formula; space group; functional; result
Pu4Sn3O4; I4/mmm, No. 139; r²SCAN; "unit cell volume 456.9 Å³; number of formula units Z 2"
NaLiVBiO6; R3; PET-MAD-S 1.6 (machine-learned potential); "volume of the unit cell (hexagonal axes, Z = 3) 355.4 Å³; volume per atom 11.85 Å³"
TiNbWN3; P3m1, No. 156; revTPSS; "unit cell volume 60.70 Å³; number of formula units Z 1"
SrAu2S2; I41/amd; r²SCAN; volume of the conventional unit cell (Z = 4) 488.6 Å³
Bi6Cu2SiGeSe14; P3, No. 143; GGA-PBEsol; "unit cell volume 591.8 Å³; number of formula units Z 1"
V2Cr4C3N3; P3m1; r²SCAN; "unit cell volume (12 atoms) 99.47 Å³; volume per atom 8.289 Å³"
SrLuCuSe3; Cmcm, No. 63; r²SCAN; "unit cell volume 570.5 Å³; number of formula units Z 4; volume per atom 23.77 Å³"
LiCd2InS4; Cm, No. 8; r2SCAN+rVV10; cell volume V (16 atoms) 381.1 Å³
V7W2Mo2; C2/m, No. 12; r²SCAN; "conventional cell volume 311.3 Å³; number of formula units Z 2"
CaY2O4; Fd-3m, No. 227; OFR2; "conventional cell volume 870.4 Å³; number of atoms in the cell 56"
Pb2SnTiO6; P4/mmm, No. 123; SevenNet-0 (machine-learned potential); unit cell volume (Z = 1) 133.1 Å³
Hf6Fe15Ga8; Fm-3m, No. 225; r²SCAN; "unit cell volume 1640 Å³; number of atoms in the cell 116"
ordered Mg0.5Zn0.5SnO3; R3, No. 146; MACE-MPA-0 (machine-learned potential); volume of the unit cell (hexagonal axes, 30 atoms) 353.9 Å³
Al2AsP; P-4m2; GFN1-xTB (tight binding); "unit-cell volume 85.79 Å³; number of atoms in the cell 4"
orthorhombic gallium ferrite; -; HSE; "unit cell volume (40 atoms) 416.4 Å³; volume per atom 10.41 Å³"
CsI; Fm-3m; DFT-LDA; volume of the conventional unit cell (Z = 4) 420.0 Å³